Computed values

Cs2TiGe3O9 (P63/m) | GGA-PBE | conventional cell volume (30 atoms): 489.3 Å³ | volume per atom: 16.31 Å³
VSb2 (I4/mcm) | r²SCAN | conventional cell volume: 240.5 Å³ | number of atoms in the cell: 12 | volume per atom: 20.04 Å³
Re (Pm-3n) | TM | conventional cell volume (8 atoms): 118.2 Å³ | volume per atom: 14.77 Å³
Ru3Ga (C2/m) | DFT-LDA | conventional cell volume (Z = 4): 210.9 Å³
Hf5Mn6Fe4 (I41/a) | r²SCAN | conventional cell volume (60 atoms): 912.0 Å³
InAlSb2 (R3m) | GGA-PBEsol | conventional cell volume (hexagonal axes, 12 atoms): 382.5 Å³
CaMgNbO4F (C2/c) | r²SCAN | conventional cell volume: 425.3 Å³ | number of atoms in the cell: 32
rock-salt PbTe (Fm-3m) | GGA-PBE | conventional cell volume (8 atoms): 283.3 Å³
Ge2InGaTe5 (P3m1) | DFT-LDA | conventional cell volume (9 atoms): 234.7 Å³ | volume per atom: 26.08 Å³
CdHgZnSe3 (P3m1) | MS2 | conventional cell volume: 160.2 Å³ | number of formula units Z: 1
Ca2AlTaO6 (P4/mmm) | SevenNet-l3i5 (machine-learned potential) | conventional cell volume: 118.7 Å³ | number of formula units Z: 1 | volume per atom: 11.87 Å³
Hf3NbC2N2 (Pmm2) | r²SCAN | conventional cell volume: 94.35 Å³ | number of formula units Z: 1
full-Heusler Ni2MnSn | PET-OMat-S (machine-learned potential) | conventional cell volume (16 atoms): 220.7 Å³
RbLi2I2Br (P-4m2) | r2SCAN+rVV10 | conventional cell volume (6 atoms): 194.9 Å³
GdVO4 (P3121) | r²SCAN | conventional cell volume (Z = 3): 289.6 Å³
Hg3Zn3SeTe5 (P3m1) | Stillinger-Weber (force field) | conventional cell volume (Z = 1): 358.2 Å³
Rb4HCl3 (Pm-3m) | GGA-PBEsol | conventional cell volume: 270.1 Å³ | number of atoms in the cell: 8
Hf3Nb3C2N4 (Cm) | optB88-vdW | conventional cell volume: 277.5 Å³ | number of formula units Z: 2
KCl | r²SCAN | conventional cell volume: 248.7 Å³ | number of formula units Z: 4
delafossite CuGaO2 | SOGGA11 | conventional cell volume (hexagonal axes): 133.8 Å³ | number of formula units Z: 3
MnTi2O4 (Fd-3m) | GGA-PBEsol | conventional cell volume: 606.2 Å³ | number of atoms in the cell: 56
Na2Ba3Sr3 (R3m) | SevenNet-0 (machine-learned potential) | conventional cell volume (hexagonal axes): 1287 Å³ | number of formula units Z: 3 | volume per atom: 53.62 Å³
BaFeO3 (Pm-3m) | DFT-LDA | conventional cell volume (5 atoms): 56.54 Å³
In2PAs (R3m) | PBE+D3 | conventional cell volume (hexagonal axes): 334.1 Å³ | number of atoms in the cell: 12
PtPd3Ni2Si3 (Amm2) | r²SCAN | conventional cell volume: 236.7 Å³ | number of formula units Z: 2
TiSSe (P-3m1) | PBE+D3(BJ) | conventional cell volume: 118.5 Å³ | number of formula units Z: 2 | volume per atom: 19.75 Å³
H4NiO2F2 (C2/m) | r2SCAN+rVV10 | conventional cell volume: 139.2 Å³ | number of formula units Z: 2 | volume per atom: 7.735 Å³
MgSn5 (P-62m) | TM | conventional cell volume: 148.1 Å³ | number of atoms in the cell: 6
HgZn4Se2Te3 (R3m) | r²SCAN | conventional cell volume (hexagonal axes): 825.7 Å³ | number of atoms in the cell: 30
CdHg5S2Se4 (P1) | r²SCAN | conventional cell volume (12 atoms): 338.5 Å³
In2Ga3AlAs6 (P1) | GGA-PBEsol | conventional cell volume: 586.8 Å³ | number of atoms in the cell: 24 | volume per atom: 24.45 Å³
CdZn5S5Se (P3m1) | Stillinger-Weber (force field) | conventional cell volume: 253.4 Å³ | number of atoms in the cell: 12